## TiNa2TeO6 (space group R3)
DFT-PBE results
unit cell volume (hexagonal axes, Z = 3): 388.2 Å³